- Sr2Zn2As3 in C2/m: r2SCAN B_0 55 GPa
- In4Ga3P5Bi2 in R3m, No. 160: r2SCAN near-Fermi-level density of states (DOS, window half-width ≈ 0.4 eV) 0.332 states/eV per atom
- NbMo3Se8 in P-6m2: HSE06+D3(BJ) B_0 67 GPa
- Y4Ni3C5 in C2/m, (001) surface, no spin: r2SCAN surface energy γ 1.5 J m-2
- Zr5Si2Te2 in Cmce, (100) surface: RPBE ΔE_H (RPBE) -0.36 eV
- L12 UIr3: r2SCAN stiffness matrix element C11 442 GPa, stiffness matrix element C12 191 GPa, stiffness matrix element C44 141 GPa
- GaTa4Te4Se4 in F-43m, No. 216: r2SCAN TDDFT absorption depth at 30.4 nm 22.6 nm, TDDFT absorption depth at 58.4 nm 20.7 nm, reflectivity at 30.4 nm (TDDFT) 0.32 %, reflectivity at 58.4 nm (TDDFT) 8.7 %
- DyGaSn in Cmcm, (151) surface: r2SCAN surface energy γ 0.8 J m-2
- amorphous Al0.54Hf0.32Zr0.14O1.73: r2SCAN+rVV10 (remark: a learned potential made the glass) Cahill-Pohl minimum thermal conductivity at 300 K 1.1 W m-1 K-1, high-T Cahill-Watson-Pohl minimum thermal conductivity 1.3 W m-1 K-1, longitudinal speed of sound 5.92 km s⁻¹, shear sound velocity 3.10 km s⁻¹
- Cs2PbGe(21-31) surface in R3, No. 146: r2SCAN (remark: may be polar) surface energy γ 0.2 J m-2
- Mg2Pt3Cu in Cmmm, No. 65: r2SCAN colour parameter L* 80, colour parameter a* 0.00, CIE 1976 b* coordinate 3, CIELAB chroma C* 3
- (NH4)2NaAlF6 in Fm-3m: r2SCAN+SOC SO split-off energy 0.032 eV, spin-splitting energy ΔE (VB) 0.00 meV, VB spin-splitting coefficient α 0.00 eV Å, conduction band spin-splitting energy 0.00 meV, conduction band spin splitting parameter α_c 0.00 eV Å
- Sr2PrSbO6 in P21/c: r2SCAN energy spacing of the two uppermost valence bands 0.00 eV
- TlReF6 in R-3m, No. 166: r2SCAN shifted to the HSE06 gap calculated onset–gap separation (E_onset − E_gap) 0.16 eV, photon energy at which the direct absorption coefficient reaches 10 μm⁻¹ 1.97 eV
- CoSn(0001)/rhombohedral LaAlO3(0001) interface: r2SCAN+rVV10 (remark: this method failed a lab check: work of separation) work of separation per unit area 1.05 J m-2
- SrY2S4 in Pnma, No. 62: HSE06 calculated lowest direct bandgap 2.71 eV [measured: band gap = 3.1 eV (orthorhombic)]